Calculated properties

Crystal; Functional; Lowest optical phonon at the zone centre (negative if imaginary) [cm⁻¹]; Mean linear thermal expansion coefficient at 300 K [10⁻⁶/K]; Mean Grüneisen parameter at 300 K; Heat capacity at constant pressure at 300 K [J/(mol K)]; Entropy at 298.15 K [J/(mol K)]
sylvanite (AuAgTe₄); DFT (r2SCAN); 42.74; 14.83; 0.957; 148.32; 285.96